1. HfZr3O8 (I-42m): HSE06 hybrid DFT unit-cell volume 267.4 Å³, number of atoms in the cell 24